Calculated properties

Calculations on Sc3MgN (space group P2/m) with r2SCAN yield an energy above hull (E_hull) of 60 meV/atom, a cohesive energy (E_coh) of 4.56 eV atom⁻¹ and a crystal density of 3.02 g/cm^3.

Calculations on a hexagonal Mg(10-10)/hexagonal GaN(10-10) stack with r2SCAN+rVV10 (remark: this method failed a lab check: work of separation) yield a separation work of 2.20 J m⁻².

With r2SCAN+D3(BJ), we obtain for C18H16N2O4 (space group P-1) (at 1.5 gigapascals) a longest H bond length in the first coordination shell of 1.087 Å and a relative volume change of -8.108 %.

With HSE06, we obtain for Sr3(BH4)3(BO3) (space group Cmc2_1) a calculated energy gap of 6.0 eV.

Calculations on Rb2SrI2Cl2 (space group I4/mmm) with r2SCAN+rVV10 yield a VB1–VB2 splitting of 0.00 eV.

With r2SCAN, we obtain for HfPdAs (space group I4/mmm) a 5d orbital population per Hf atom (occupied states) of 3.1, a centre of gravity of the occupied Hf 5d states with respect to the Fermi energy of -3.24 eV, a 4d orbital population per Pd atom (occupied states) of 9.2, a centre of gravity of the occupied Pd 4d states with respect to the Fermi energy of -3.51 eV, a 4s orbital population per As atom (occupied states) of 1.5 and a centre of gravity of the occupied As 4s states with respect to the Fermi energy of -12.54 eV.

Calculations on C6H16Cl2P2Sn (space group P-1) with r2SCAN+rVV10 yield an energy above hull (E_hull) of 18 meV/atom, a cohesive energy (E_coh) of 3.90 eV atom⁻¹, a crystal density of 1.93 g/cm^3 and an E_form (SOC) of -0.312 eV atom⁻¹.

Calculations on Lu15ScZr16O56 (space group C2) with HSE06 yield a calculated band-gap energy (incl. SOC) of 5.82 eV.

Calculations on Mg8Pd2In (space group C2/m) with r2SCAN yield a DOS at the Fermi level of 0.33 per eV per atom.

Calculations on LaNi4P3 (space group P4/mmm) with r2SCAN yield a DOS at the Fermi level of 0.78 per eV per atom.

Calculations on LaGe (space group Cmcm) with r2SCAN yield a F_vib(50 K) of 21 meV/atom, a F_vib(100 K) of 15 meV/atom, a F_vib(200 K) of -11 meV/atom, a F_vib(298 K) of -48 meV/atom, a F_vib(600 K) of -207 meV/atom and a F_vib(1000 K) of -477 meV/atom.

Calculations on Sc3Cu4Ga2 (space group P-3m1) with r2SCAN yield a DOS at the Fermi level of 0.33 per eV per atom.